DFT results

* SnPF in P-6m2: PET-MAD-S 1.6 (machine-learned potential) unit cell volume (3 atoms) 49.75 Å³
* Na3Si5B3O16 in P6_3, no. 173: DFT-PBEsol unit cell volume 598.3 Å³, number of formula units Z 2
* Au2CdSnTe4 in I-42m, no. 121: DFT (LDA) unit cell volume (16 atoms) 506.9 Å³
* La2NiAg in P2_1/m, no. 11: DFT-r2SCAN unit cell volume 207.3 Å³, number of formula units Z 2
* Zr4Ir2N in Fd-3m: DFT-r2SCAN unit cell volume (Z = 16) 1916 Å³
* In6CPN in P-1, no. 2: DFT-PBEsol unit cell volume 344.6 Å³, number of atoms in the cell 18
* In2S3 in R-3c: DFT-r2SCAN unit cell volume (hexagonal axes) 669.0 Å³, number of formula units Z 6
* HfTi3Mo2C4N2 in C2, no. 5: TM unit cell volume 248.2 Å³, number of formula units Z 2, volume per atom 10.34 Å³